Computed values

1. Na6Zn5Mo11N22 (space group #156): r²SCAN+rVV10 reflectance contrast between polarisations at 633 nm 12 points
2. Zn2TaN3 (space group #12): DFT-PBEsol (remark: without LO-TO splitting) highest optical phonon frequency at Γ 691 1/cm